DFT results

We ran r2SCAN on Zr10GaSb6 [P-31m] and found that its quadrupole coupling size (Sb) is 103 MHz and its highest NQR line (Sb) is 28.2 MHz. We ran r2SCAN on tetragonal ordered Sr0.5Ca0.5O [P4/mmm, tetragonal] and found that its quadrupole coupling size (Ca) is 0.078 MHz and its highest NQR line (Ca) is 0.017 MHz. When Hf2Pd2Ge [P4/mbm] is calculated with r2SCAN, the quadrupole coupling size (Pd) is 86.6 MHz, the highest NQR line (Pd) is 24.3 MHz, the field gradient Vzz (Ge) is 3.61 ×10²¹ V/m², the field gradient's asymmetry (Ge) is 0.00, the quadrupole coupling size (Ge) is 17.1 MHz and the highest NQR line (Ge) is 2.85 MHz. We ran r2SCAN on Rb2LiVO4 [Cmc21] and found that its quadrupole coupling size (V) is 3.21 MHz and its highest NQR line (V) is 0.681 MHz. We ran r2SCAN on monoclinic VNaO2F2 [P2_1, monoclinic] and found that its quadrupole coupling size (V) is 5.96 MHz and its highest NQR line (V) is 1.17 MHz. We ran r2SCAN on monoclinic SnPd2Sr2 [C2/c, monoclinic] and found that its quadrupole coupling size (Pd) is 194 MHz, its highest NQR line (Pd) is 57.1 MHz, its field gradient Vzz (Sn) is 1.07 ×10²¹ V/m² and its field gradient's asymmetry (Sn) is 0.70. We ran r2SCAN+rVV10 on Na2LiLaBr6 [R3] and found that its quadrupole coupling size (La) is 2.01 MHz and its highest NQR line (La) is 0.432 MHz. We ran r2SCAN on trigonal BaMgBe2B2O6F2 [P-3c1, trigonal] and found that its quadrupole coupling size (Mg) is 4.11 MHz, its highest NQR line (Mg) is 1.23 MHz, its field gradient Vzz (Be) is 0.33 ×10²¹ V/m², its field gradient's asymmetry (Be) is 0.00, its quadrupole coupling size (Be) is 0.427 MHz and its highest NQR line (Be) is 0.214 MHz. We ran r2SCAN+U on Sr2Co(SeO3)2Cl2 [P21/c] and found that its quadrupole coupling size (Cl) is 13.0 MHz and its highest NQR line (Cl) is 6.94 MHz. When CaNi2RhB [P4/mmm] is calculated with r2SCAN, the quadrupole coupling size (B) is 0.133 MHz and the highest NQR line (B) is 0.066 MHz. We ran r2SCAN on tetragonal GaPtRuTi [I-4m2, tetragonal] and found that its quadrupole coupling size (Ru) is 53.0 MHz, its highest NQR line (Ru) is 15.9 MHz, its field gradient Vzz (Ga) is 0.45 ×10²¹ V/m², its field gradient's asymmetry (Ga) is 0.00, its quadrupole coupling size (Ga) is 1.87 MHz and its highest NQR line (Ga) is 0.936 MHz. When rutile-type ZrO2 is calculated with r2SCAN, the quadrupole coupling size (O) is 0.739 MHz and the highest NQR line (O) is 0.212 MHz. When tetragonal Ru3V2Ca [P4/mmm, tetragonal] is calculated with r2SCAN, the quadrupole coupling size (V) is 0.640 MHz and the highest NQR line (V) is 0.137 MHz. When orthorhombic Cu2Pt4Co [Cmmm, orthorhombic] is calculated with r2SCAN, the quadrupole coupling size (Cu) is 9.90 MHz and the highest NQR line (Cu) is 5.02 MHz. We ran r2SCAN on monoclinic GaMnCuSe3 [Cm, monoclinic] and found that its quadrupole coupling size (Mn) is 10.7 MHz, its highest NQR line (Mn) is 3.10 MHz, its field gradient Vzz (Ga) is -3.86 ×10²¹ V/m², its field gradient's asymmetry (Ga) is 0.38, its quadrupole coupling size (Ga) is 15.9 MHz and its highest NQR line (Ga) is 8.16 MHz. We ran r2SCAN on rhombohedral ordered Fr2K0.5Li0.5GaF6 [R-3m, rhombohedral] and found that its quadrupole coupling size (Li) is 0.069 MHz, its highest NQR line (Li) is 0.034 MHz, its field gradient Vzz (Ga) is -0.60 ×10²¹ V/m², its field gradient's asymmetry (Ga) is 0.00, its quadrupole coupling size (Ga) is 2.48 MHz and its highest NQR line (Ga) is 1.24 MHz.